Simulation summary

| Compound | Space group | Theory | Result |
|---|---|---|---|
| Fe2TiSi | Fm-3m, No. 225 | r2SCAN meta-GGA | unit cell volume (16 atoms) 179.8 Å³ |
| BaCuGe2 | R-3m | r2SCAN meta-GGA | unit cell volume (hexagonal axes, 12 atoms) 274.8 Å³ |
| PtAl | R-3m | DFT (PBEsol) | unit cell volume (hexagonal axes) 88.05 Å³; number of atoms in the cell 6; volume per atom 14.67 Å³ |
| LuIr3Ga2 | P6/mmm | DFT (PBEsol) | unit cell volume 99.66 Å³; number of formula units Z 1; volume per atom 16.61 Å³ |
| In3Cu2NiZr2Sc | Amm2, No. 38 | r2SCAN meta-GGA | unit cell volume (18 atoms) 326.0 Å³; volume per atom 18.11 Å³ |
| CuRu2W | Cmcm, No. 63 | MACE-MPA-0 (machine-learned potential) | unit cell volume 221.0 Å³; number of atoms in the cell 16 |
| CoCu2In2 | P3m1 | PET-OMat-S (machine-learned potential) | unit cell volume (Z = 1) 83.09 Å³ |
| Cu2GeTe3 | Imm2 | r2SCAN meta-GGA | unit cell volume 321.8 Å³; number of atoms in the cell 12 |
| TcAgO4 | Pmn21, No. 31 | r2SCAN meta-GGA | unit cell volume (Z = 2) 183.4 Å³ |
| NiBi2O6 | P42/mnm, No. 136 | HSE06 hybrid DFT | unit cell volume 223.9 Å³; number of atoms in the cell 18; volume per atom 12.44 Å³ |
| GaSc3O6 | R3 | MACE-MPA-0 (machine-learned potential) | unit cell volume (hexagonal axes) 344.6 Å³; number of atoms in the cell 30 |
| BeDyGe | P-6m2, No. 187 | r2SCAN meta-GGA | unit cell volume 160.4 Å³; number of formula units Z 3 |
| NbFeO4 | C2/m, No. 12 | r2SCAN+U | unit cell volume 267.8 Å³; number of formula units Z 4 |
| hexagonal BiNa3 | P63/mmc, No. 194 | DFT (PBEsol) | unit cell volume (8 atoms) 243.6 Å³ |
| Zr5HfN6 | P-6m2, No. 187 | DFT (PBE) | unit cell volume 144.7 Å³; number of formula units Z 1 |
| RuOs2Te6 | Pbca | r2SCAN+rVV10 | unit cell volume 793.1 Å³; number of formula units Z 4 |
| V4C | I41/amd | r2SCAN meta-GGA | unit cell volume 235.8 Å³; number of formula units Z 4 |
| TaTi2B4 | Imm2, No. 44 | r2SCAN meta-GGA | unit cell volume 138.2 Å³; number of atoms in the cell 14; volume per atom 9.870 Å³ |
| Ga2Cu4Ca | P42/mnm, No. 136 | r2SCAN meta-GGA | unit cell volume 213.4 Å³; number of formula units Z 2; volume per atom 15.24 Å³ |
| RbCeTe2 | R-3m | DFT (PBEsol) | unit cell volume (hexagonal axes, 12 atoms) 461.3 Å³; volume per atom 38.44 Å³ |
| apatite-type Mn3Ba5O12F | - | r2SCAN+U | unit cell volume (42 atoms) 733.3 Å³; volume per atom 17.46 Å³ |
| Heusler MnCo2Ti | Fm-3m, No. 225 | DFT (PBE) | unit cell volume (16 atoms) 199.0 Å³ |
| NbAs2 | I4/mmm | r2SCAN meta-GGA | unit cell volume 100.4 Å³; number of formula units Z 2 |
| InCoGe | Pnma, No. 62 | r2SCAN meta-GGA | unit cell volume 196.0 Å³; number of formula units Z 4; volume per atom 16.33 Å³ |